DFT results

Compound	Space group	System	Functional	Calculated band-gap bowing [eV]
BiSb<sub>3</sub>GeTe<sub>7</sub>	P-3m1	randomly mixed alloy	HSE	-0.05
Pb0.889Mg0.111Se	Fm-3m	random alloy	HSE	1.55
SrAg<sub>x</sub>Cu<sub>1−x</sub>As (x = 0.5)	P6<sub>3</sub>/mmc	randomly mixed alloy	HSE	-0.26